compound & space group & system & theory & result \\
\hline
hexagonal KAgCrO$_4$ & P6$_3$, hexagonal & - & r²SCAN+rVV10 & volume per atom 16.5 Å³ per atom \\
tetragonal AcPt$_2$Si$_2$ & I4/mmm, tetragonal & (001) surface & r2SCAN meta-GGA & surface energy 1.33 J/m^2 \\
CrGeO4 & I41/a & - & HSE06 hybrid DFT & theoretical smallest valence-to-conduction band separation at the same k-point 1.68 eV; theoretical density 5.63 g/cm^3 \\
orthorhombic Ta$_2$V$_3$B$_4$ & Immm, orthorhombic & - & r2SCAN meta-GGA & shear modulus μ 208 GPa; tensile modulus 499 GPa \\
hexagonal LaCu$_2$ & P6/mmm, hexagonal & +1.6% uniaxial strain along [0001] & r2SCAN meta-GGA & theoretical band gap 0.00 eV \\
monoclinic Ga$_4$TeSe$_3$ & Cm, monoclinic & freestanding sheet, 1 layer & PBE+D3 & theoretical band gap 1.79 eV \\
orthorhombic Li$_2$Mo$_3$Ir$_{15}$ & Cmcm, orthorhombic & - & DFT (PBEsol) & theoretical density 19.05 g/cm^3; DOS(E$_F$) 0.71 per eV per atom \\
TlNbO3 & P4mm & - & HSE06 hybrid DFT & theoretical smallest valence-to-conduction band separation at the same k-point 1.59 eV \\